crystal  symmetry  case  functional  mean hole mass in HSE06 [mₑ]
Ba6CdSn3Nb2O18  I4/m, no. 87  carriers: holes  HSE06 with spin-orbit coupling where it matters, averaged at 300 K  0.69